First-principles data

Calculations on CdGa₄Bi₄S [R3m] with r2SCAN+rVV10, with independent particles yield a k (film, λ = 193 nm) of 2.10, a real part of the film's complex refractive index at 193 nm of 0.96 and a thickness for OD 3 at 193 nm of 54 nm. With r2SCAN+rVV10 with the gap of HSE06, with independent particles, we obtain for Al₂BiAs [I4̄2d] a k (film, λ = 193 nm) of 2.54 and a real part of the film's complex refractive index at 193 nm of 1.14.